DFT results

compound; symmetry; functional; result; measured
AlB2-type CrB2; P6/mmm; r2SCAN; "mean linear CTE at 300 K 6.7 10⁻⁶/K; average linear CTE (300–1000 K) 8.9 10⁻⁶/K; fully quasi-harmonic thermal expansion coefficient at 300 K 6.9 10⁻⁶/K; mean Gruneisen coefficient γ(300 K) 1.30; rate of pressure rise with temperature at constant volume at 300 K 4.3 MPa/K; relative volume increase due to zero-point motion 1.07 % of volume"; linear thermal expansion coefficient = 10.5 10⁻⁶/K (hexagonal)
GaAlO3 (gallium aluminum oxide); R32; r2SCAN; "mean linear CTE at 300 K 6.3 10⁻⁶/K; average linear CTE (300–1000 K) 8.2 10⁻⁶/K; fully quasi-harmonic thermal expansion coefficient at 300 K 6.5 10⁻⁶/K; mean Gruneisen coefficient γ(300 K) 1.44; rate of pressure rise with temperature at constant volume at 300 K 4.5 MPa/K; relative volume increase due to zero-point motion 0.86 % of volume"; -
Fe15Ir; Pm-3m; r2SCAN; "mean linear CTE at 300 K 11.0 10⁻⁶/K; average linear CTE (300–1000 K) 12.0 10⁻⁶/K; fully quasi-harmonic thermal expansion coefficient at 300 K 11.7 10⁻⁶/K; thermal expansivity due to electrons 0.3 10⁻⁶/K; mean Gruneisen coefficient γ(300 K) 1.87; rate of pressure rise with temperature at constant volume at 300 K 6.0 MPa/K"; -